Calculated properties

r2SCAN meta-GGA gives Ag3BaSi2 (No. 12) (remark: metallic, and in good metals electrons carry most of the heat) a bulk over shear modulus of 2.39, a longitudinal sound speed of 3.97 km/s, a transverse sound speed of 2.06 km/s, a mean sound speed of 2.30 km/s, a Debye temperature of 247 K and a minimum lattice thermal conductivity of 0.58 W/(m K). r2SCAN meta-GGA predicts that AlSrLiF6 (No. 163) has a bulk over shear modulus of 2.06, a longitudinal sound speed of 5.62 km/s, a transverse sound speed of 3.05 km/s, a mean sound speed of 3.40 km/s, a Debye temperature of 435 K and a minimum lattice thermal conductivity of 1.2 W/(m K). r2SCAN meta-GGA gives GaZrSc (No. 69) (remark: metallic, and in good metals electrons carry most of the heat) a bulk over shear modulus of 2.21, a longitudinal sound speed of 5.10 km/s, a transverse sound speed of 2.71 km/s, a mean sound speed of 3.03 km/s, a Debye temperature of 328 K and a minimum lattice thermal conductivity of 0.78 W/(m K). r2SCAN meta-GGA predicts that InAu5Ca (No. 119) (remark: metallic, and in good metals electrons carry most of the heat) has a bulk over shear modulus of 5.51, a longitudinal sound speed of 3.13 km/s, a transverse sound speed of 1.20 km/s, a mean sound speed of 1.36 km/s, a Debye temperature of 149 K and a minimum lattice thermal conductivity of 0.42 W/(m K). r2SCAN meta-GGA gives CsBa(CO3)F (P-6m2) a bulk over shear modulus of 2.44, a longitudinal sound speed of 3.90 km/s, a transverse sound speed of 2.01 km/s, a mean sound speed of 2.25 km/s, a Debye temperature of 248 K and a minimum lattice thermal conductivity of 0.60 W/(m K). r2SCAN meta-GGA gives AlSc3O6 (No. 148) a bulk over shear modulus of 2.03, a longitudinal sound speed of 9.07 km/s, a transverse sound speed of 4.94 km/s, a mean sound speed of 5.51 km/s, a Debye temperature of 739 K and a minimum lattice thermal conductivity of 2.1 W/(m K). r2SCAN meta-GGA gives AlInZnS4 (No. 82) a bulk over shear modulus of 1.75, a longitudinal sound speed of 4.76 km/s, a transverse sound speed of 2.71 km/s, a mean sound speed of 3.01 km/s, a Debye temperature of 318 K and a minimum lattice thermal conductivity of 0.71 W/(m K). r2SCAN meta-GGA predicts that Au2P3 (No. 12) (remark: metallic, and in good metals electrons carry most of the heat) has a bulk over shear modulus of 2.66, a longitudinal sound speed of 4.11 km/s, a transverse sound speed of 2.06 km/s, a mean sound speed of 2.31 km/s, a Debye temperature of 257 K and a minimum lattice thermal conductivity of 0.64 W/(m K). r2SCAN meta-GGA gives TiAl (Cmcm) (remark: metallic, and in good metals electrons carry most of the heat) a bulk over shear modulus of 1.86, a longitudinal sound speed of 7.41 km/s, a transverse sound speed of 4.14 km/s, a mean sound speed of 4.61 km/s, a Debye temperature of 541 K and a minimum lattice thermal conductivity of 1.4 W/(m K). r2SCAN meta-GGA predicts that PtIrGe6S2 (No. 2) (remark: metallic, and in good metals electrons carry most of the heat) has a bulk over shear modulus of 2.24, a longitudinal sound speed of 4.63 km/s, a transverse sound speed of 2.45 km/s, a mean sound speed of 2.74 km/s, a Debye temperature of 304 K and a minimum lattice thermal conductivity of 0.74 W/(m K). r2SCAN meta-GGA predicts that Rh4MoTi5 (No. 123) (remark: metallic, and in good metals electrons carry most of the heat) has a bulk over shear modulus of 6.20, a longitudinal sound speed of 5.39 km/s, a transverse sound speed of 1.96 km/s, a mean sound speed of 2.23 km/s, a Debye temperature of 270 K and a minimum lattice thermal conductivity of 0.86 W/(m K). r2SCAN meta-GGA gives V3Nb3B4 (No. 38) (remark: metallic, and in good metals electrons carry most of the heat) a bulk over shear modulus of 1.34, a longitudinal sound speed of 8.56 km/s, a transverse sound speed of 5.24 km/s, a mean sound speed of 5.79 km/s, a Debye temperature of 768 K and a minimum lattice thermal conductivity of 2.1 W/(m K).